[HSE06+SOC] Sr2BN2F in Pnma, conduction electrons: highest power factor over relaxation time (with a coefficient of at least 100 microvolt per K, 300 K) = 2.8 ×10¹⁰ W/(m K² s), highest power factor over relaxation time (with a coefficient of at least 100 microvolt per K, 600 K) = 7.9 ×10¹⁰ W/(m K² s), highest power factor over relaxation time (with a coefficient of at least 100 microvolt per K, 900 K) = 20 ×10¹⁰ W/(m K² s)
[r²SCAN+SOC] Mg6Sn2Si in Immm, holes (remark: The undoped crystal's own electrons and holes change the coefficient by 10 μV/K or more up to 10¹⁸ per cm³ at 300 K, up to 10¹⁹ at 600 K and up to 10²⁰ at 900 K, and the second set's often at heavier doping and lower temperature too. Those values, of which some even have their sign reversed, hang on the gap, and on giving electrons and holes the same relaxation time. r2SCAN usually makes a gap too narrow. HSE06 gives these bands a gap of 0.26 eV): highest power factor over relaxation time (with a coefficient of at least 100 microvolt per K, 300 K) = 9.0 ×10¹⁰ W/(m K² s)
[r²SCAN+SOC] MgNb2O6 in P42/mnm, positive charge carriers (holes): highest power factor over relaxation time (300 K) = 5.9 ×10¹⁰ W/(m K² s), highest power factor over relaxation time (600 K) = 15 ×10¹⁰ W/(m K² s), highest power factor over relaxation time (900 K) = 26 ×10¹⁰ W/(m K² s)
[HSE06+SOC] SrAg2GeSeS3 in P1, positive charge carriers (holes): highest power factor over relaxation time (300 K) = 2.9 ×10¹⁰ W/(m K² s), highest power factor over relaxation time (600 K) = 8.0 ×10¹⁰ W/(m K² s), highest power factor over relaxation time (900 K) = 14 ×10¹⁰ W/(m K² s)
[r²SCAN+SOC] Y2CuInS4 in Cmcm, positive charge carriers (holes) (remark: The undoped crystal's own electrons and holes change the coefficient by 10 μV/K or more up to 10¹⁸ per cm³ at 900 K, and the second set's often at heavier doping and lower temperature too. Those values hang on the gap, and on giving electrons and holes the same relaxation time. r2SCAN usually makes a gap too narrow. HSE06 gives these bands a gap of 1.35 eV): highest power factor over relaxation time (300 K) = 4.2 ×10¹⁰ W/(m K² s), highest power factor over relaxation time (600 K) = 11 ×10¹⁰ W/(m K² s), highest power factor over relaxation time (900 K) = 20 ×10¹⁰ W/(m K² s)
[HSE06+SOC] K4GeO4 in P-1, conduction electrons: highest power factor over relaxation time (300 K) = 2.8 ×10¹⁰ W/(m K² s), highest power factor over relaxation time (600 K) = 7.8 ×10¹⁰ W/(m K² s), highest power factor over relaxation time (900 K) = 14 ×10¹⁰ W/(m K² s)
[HSE06+SOC] cubic YOF in F-43m, holes: highest power factor over relaxation time (300 K) = 55 ×10¹⁰ W/(m K² s), highest power factor over relaxation time (600 K) = 83 ×10¹⁰ W/(m K² s), highest power factor over relaxation time (900 K) = 90 ×10¹⁰ W/(m K² s)
[HSE06+SOC] Li4Ba3Sn8 in C2/m, conduction electrons: highest power factor over relaxation time (300 K) = 8.5 ×10¹⁰ W/(m K² s), highest power factor over relaxation time (600 K) = 15 ×10¹⁰ W/(m K² s), highest power factor over relaxation time (900 K) = 17 ×10¹⁰ W/(m K² s)
[r²SCAN+SOC] BaSrBiSbO6 in R3, positive charge carriers (holes): highest power factor over relaxation time (300 K) = 26 ×10¹⁰ W/(m K² s), highest power factor over relaxation time (600 K) = 46 ×10¹⁰ W/(m K² s), highest power factor over relaxation time (900 K) = 57 ×10¹⁰ W/(m K² s)
[r²SCAN+SOC] BaSr5Te6 in C2/m, positive charge carriers (holes): highest power factor over relaxation time (300 K) = 5.6 ×10¹⁰ W/(m K² s), highest power factor over relaxation time (600 K) = 15 ×10¹⁰ W/(m K² s), highest power factor over relaxation time (900 K) = 26 ×10¹⁰ W/(m K² s)
[HSE06+SOC] tetragonal Mg2CoH5, conduction electrons: highest power factor over relaxation time (300 K) = 7.8 ×10¹⁰ W/(m K² s), highest power factor over relaxation time (600 K) = 22 ×10¹⁰ W/(m K² s), highest power factor over relaxation time (900 K) = 40 ×10¹⁰ W/(m K² s)
[r²SCAN+SOC] Ag3SiF7 in Cm, holes (remark: The undoped crystal's own electrons and holes change the coefficient by 10 μV/K or more up to 10¹⁸ per cm³ at 900 K, and the second set's often at heavier doping and lower temperature too. Those values hang on the gap, and on giving electrons and holes the same relaxation time. r2SCAN usually makes a gap too narrow. HSE06 gives these bands a gap of 2.96 eV; The holes are so heavy that they may hop rather than move in bands, which the calculation assumes): highest power factor over relaxation time (300 K) = 9.0 ×10¹⁰ W/(m K² s), highest power factor over relaxation time (600 K) = 11 ×10¹⁰ W/(m K² s), highest power factor over relaxation time (900 K) = 10 ×10¹⁰ W/(m K² s)